rSCAN gives orthorhombic Ag5Al4La2Pt (Cmmm, no. 65) (remark: doubtful: it includes the strain energy of another functional's geometry) an alloy formation enthalpy from the P6/mmm parent compounds LaAg3Al2 and LaPt3Al2 of 9.575 meV/atom.

r²SCAN predicts that the (102) surface of tetragonal Ba2YCu3O6 (P4/mmm) (ending in O (out of CuO2) over Y, from the bulk band edges) has a surface IP of 4.41 eV.

r²SCAN predicts that orthorhombic Na2NiS2 (Cmc2_1, no. 36) has an electron effective mass of 0.89 m_e.

r²SCAN gives tetragonal CSi2W2Y (P4/mmm, no. 123) a ρλ along the worst axis of 18.6 ×10⁻¹⁶ Ω m².

HSE predicts that tetragonal S2Ti (P4_2/mnm, no. 136) has a lowest zone-centre optic mode frequency (negative when imaginary) of -74.30 cm⁻¹.

r²SCAN predicts that La8Ir5Ag (I-4) (remark: metallic, and in good metals electrons carry most of the heat) has a B/G of 3.99, a compressional wave velocity of 2.99 km/s, a speed of sound (transverse waves) of 1.30 km/s, an average acoustic velocity of 1.46 km/s, a θ_Debye of 146 K and a theoretical minimum κ_L of 0.35 W m⁻¹ K⁻¹.

r²SCAN gives EuAuCd (Pnma) a d ln M/d ln V of 0.03 and a bulk modulus (K) of 58.1 GPa.

r²SCAN predicts that monoclinic O5SiW (C2/c, no. 15) has an average volume per atom of 12.6 Å3/atom.

r2SCAN with HSE06's shift gives a-Ge29Sb34Te37 (remark: a learned potential made the glass) a refractive index n at λ = 1550 nm of 5.394.

r²SCAN gives MgIn4 (I4/m) a stiffness coefficient c11 of 50.8 GPa, a stiffness coefficient c12 of 41.4 GPa, a stiffness coefficient c13 of 41.7 GPa, a stiffness coefficient c33 of 46.5 GPa, a stiffness coefficient c44 of 9.1 GPa and a stiffness coefficient c66 of 5.2 GPa.

GGA-PBEsol gives a (11-20)-oriented film of C2Hf4InSb (about 8 Å thick (on the ordered crystal's own axes)) a WF of 3.73 eV.

r²SCAN predicts that monoclinic Ga3Hf2Ni (Cm, no. 8) has a stiffness coefficient c11 of 256 GPa, a stiffness coefficient c12 of 103 GPa, a stiffness coefficient c13 of 64.8 GPa, a stiffness coefficient c22 of 216 GPa, a stiffness coefficient c23 of 114 GPa and a stiffness coefficient c33 of 235 GPa.

r²SCAN predicts that rhombohedral AlBiO3 (R3m, no. 160) has a largest linear electro-optic coefficient of 21.9 pm/V, a largest EO figure of merit n³r of 266 pm/V and a max. EO figure of merit n³r/ε_r (ε_r parallel to the field) of 9.02 pm/V.

r²SCAN predicts that a (010) slab of orthorhombic MnPd2 (Pnma, no. 62) has a surface energy per unit area of 1.69 J m⁻².

r²SCAN gives a (0001) slab of trigonal HfHo2Os2Re6Sc (P3m1, no. 156) a surface energy per unit area of 2.51 J m⁻².

r2SCAN+rVV10 with HSE06 band edges gives PtSi (011) on a CdP2 (100) substrate (remark: this method failed a lab check: a barrier's change between two metals on one substrate) a φ_Bn of 1.05 eV and a φ_Bp of 1.07 eV.